[r²SCAN + spin-orbit coupling] K3Ta3O6(BO3)2 (P-62m), electron transport: largest ratio of power factor to scattering time at 300 K with a thermopower of at least 100 μV/K in magnitude = 3.6 ×10¹⁰ W/(m K² s)
[r²SCAN with HSE06 band edges] a-ZrO2 with a crystalline Cu3W overlayer, with 7 interfacial O atoms per nm² (remark: a learned potential made the glass; doubtful): hole barrier height = 3.259 eV
[r2SCAN] BaMg4In8 (I4/mmm): 5p-projected electron count per Ba site in the occupied bands = 6.0, occupied Ba 5p band centre relative to EF = -14.12 eV, 5s-projected electron count per In site in the occupied bands = 1.4, occupied In 5s band centre relative to EF = -5.18 eV, 5p-projected electron count per In site in the occupied bands = 2.4, occupied In 5p band centre relative to EF = -2.98 eV
[r2SCAN] Nb4SiC3 MAX phase (remark: metallic, and in good metals electrons carry most of the heat): carrier thermal conductivity at 300 K according to the Wiedemann–Franz law = 14 W/(m K), Pugh's ratio B/G = 1.86, speed of sound (longitudinal) = 7.77 km/s, transverse wave speed cT = 4.34 km/s, average sound speed v_avg = 4.84 km/s, T_Debye = 619 K, κ_min = 1.7 W/(m K)
[r²SCAN+U] MgNi2O4 (I41/amd): band-gap shift per unit pressure = 0.0 meV/GPa, calculated V(dE_g/dV) = 0.00 eV, calculated volume deformation potential of the minimum direct band gap = -0.05 eV, log-log slope of magnetic moment versus volume = 0.98, bulk modulus of elasticity = 168 GPa
[r²SCAN+rVV10] MgAl2O4(100) deposited on FeSe2(101): closest atomic contact across the interface = 2.00 Å
[PBEsol] Mo (molybdenum), point defect Ti(Mo), 1/32 substitution: electronic DOS in a window of about ±0.4 eV centered on the Fermi energy = 0.619 states/eV per atom
[r²SCAN and r²SCAN+rVV10] Ba5Sb4 (Cmce): ε∞ = 9.68, lattice contribution to the static dielectric constant = 8.86, index of refraction = 3.11, Δn = 0.004, optical reflectivity at photon energies below Eg = 0.264, electronic polarizability volume = 65.0 Å³ per formula unit
[r2SCAN] SrPdAl2 (Cmcm): lightness (L*) = 73, color coordinate a* = 10, CIE b* = 5, CIELAB chroma C* = 11
[r²SCAN + spin-orbit coupling] Ca5AgO6 (C2/m): μ_orb of Ag (spins ∥ b) = 0.030 μ_B, μ_orb of Ag (spins ∥ [101]) = 0.030 μ_B
[HSE06 + spin-orbit coupling] BaAg2GeS4 (I-42m), holes: thermopower at 900 K for a doping level of 1e+18 cm⁻³ = 574 uV/K, thermopower at 900 K for a doping level of 1e+19 cm⁻³ = 377 uV/K, thermopower at 900 K for a doping level of 1e+20 cm⁻³ = 194 uV/K, thermopower at 900 K for a doping level of 1e+21 cm⁻³ = 93 uV/K
[r²SCAN+rVV10] C12H8CoN10 (C2/m): local magnetic moment on Co = 0.93 μ_B
[r²SCAN+U] BiCoF5 (C2/c): Néel transition temperature = 8.3 K, magnetic transition temperature (MFA) = 34 K, TCW = -39 K
[r2SCAN] Ba3Cu2Sn4 (C2/m): real relative permittivity (n² − k²) at 633 nm = 1.6, dielectric loss factor ε″ at 633 nm wavelength = 11
[r²SCAN+rVV10] La4AsTe3 (Cmmm): C_abs/V of a small sphere in water (400–700 nm) = 11 μm²/μm³, C_abs/V of a small sphere in water (700–1350 nm) = 23 μm²/μm³
[r2SCAN] Co8Ni (I4/mmm): formation enthalpy = 0.01 eV atom⁻¹
[r2SCAN] YPdGa4 (Cmcm): average Bader volume of Y = 15.9 Å^3, average Bader volume of Pd = 20.1 Å^3, average Bader volume of Ga = 18.0 Å^3
[LDA] KZrO3 (C2/m) (remark: doubtful: it includes the strain energy of another functional's geometry): formation enthalpy = -2.82 eV atom⁻¹
[r2SCAN] HfZrPd2Cu2In2 (P-4m2): K0 = 144 GPa
[MS-PBEl] Cs2H2Te (C2/c), under biaxial strain of -1% in the (010) plane: effective mass of electrons = 0.63 m_e
[r2SCAN] Ti2TaCN2 (I4/mmm): magnetic moment per atom = 0.00 μB/atom
[rVV10] Pd5SnSe2 (I4/mmm), +3% equibiaxial strain in (001), other strain components zero: electronic DOS in a window of about ±0.2 eV centered on the Fermi energy = 0.565 states/eV per atom, mean in-plane stress σ∥ (positive = tensile) = 3.273 GPa
[r²SCAN with HSE06 band edges] CaAlO(BO3) (Ccc2), point defect Si(B), at the defect's most favorable μ limit (remark: further charges may be stable): formation energy at the VBM for charge state +1 = -2.65 eV, formation energy at the VBM for charge state 0 = 2.33 eV, formation energy at the VBM for charge state -1 = 7.31 eV
[r²SCAN + spin-orbit coupling] Th3P4 (thorium(IV) phosphide) (I-43d) (remark: The undoped crystal's own electrons and holes change the coefficient by 10 μV/K or more up to 10¹⁹ per cm³ at 600 K and up to 10²⁰ at 900 K, and the second set's often at heavier doping and lower temperature too. Those values, of which some even have their sign reversed, hang on the gap, and on giving electrons and holes the same relaxation time. r2SCAN usually makes a gap too narrow. HSE06 gives these bands a gap of 0.55 eV): undoped Seebeck coefficient at 300 K = -170 uV/K, undoped Seebeck coefficient at 600 K = -105 uV/K, undoped Seebeck coefficient at 900 K = -69 uV/K
[r²SCAN+rVV10] C6H12Cl2MnN4O2 (P21/c): Néel transition temperature = 1.7 K, magnetic transition temperature (MFA) = 4.2 K, TCW = -4.2 K, magnon band width = 0.43 meV, maximum magnon propagation speed = 0.30 km/s
[r2SCAN] SmPdAl (Pnma): stiffness coefficient c11 = 134 GPa, stiffness coefficient c12 = 65.7 GPa, stiffness coefficient c13 = 84.4 GPa, stiffness coefficient c22 = 147 GPa, stiffness coefficient c23 = 84.6 GPa, stiffness coefficient c33 = 129 GPa
[anisotropic Eliashberg theory in PBEsol] BaSmAl4 (F-43m): superconducting critical temperature Tc (anisotropic Migdal–Eliashberg) = 1.0 K
[r²SCAN+rVV10] Y6VBi2 (P-62m): Y–V nearest-neighbor distance = 2.97 Å, Y–Bi nearest-neighbor distance = 3.23 Å
[r2SCAN] Th5BS4 (I4/m), (100) surface: surface formation energy = 1.18 J m-2
[r²SCAN+rVV10] KCuSeBr6 (C2): atomic volume = 31.0 Å3/atom
[r2SCAN] LaAu3In4 (P4/mmm): 5s-projected electron count per In site in the occupied bands = 1.2, occupied In 5s band centre relative to EF = -5.77 eV, 5p-projected electron count per In site in the occupied bands = 2.1, occupied In 5p band centre relative to EF = -3.43 eV
[r2SCAN] ZrRuSi2 (R-3m) (remark: without LO-TO splitting): maximum zone-center phonon frequency (no LO-TO splitting) = 383 1/cm